Within ensemble Monte Carlo (on r2SCAN's valleys corrected by HSE06), anti-K2NiF4-type Bi2Ca4O (remark: with imaginary phonons left out) is found to have an electron velocity roll-off from the peak field Ep to 2E_p of 32 %, an electron vd,max of 1.28 10⁷ cm/s, an applied field needed to bring electrons to 90% of their highest drift velocity of 57 kV/cm, a Monte Carlo electron mobility along the field of 230 cm² V⁻¹ s⁻¹, a threshold field Eth for peak electron velocity of 74 kV/cm and an ensemble-averaged electron energy at a field strength of 300 kV/cm of 0.741 eV.